Compound  Space group  Method  Conventional cell volume [Å³]  Number of atoms in the cell  Volume per atom [Å³]
orthorhombic PbHg2ZnTeS3  No. 25  GGA-PBEsol  223.2  8  27.90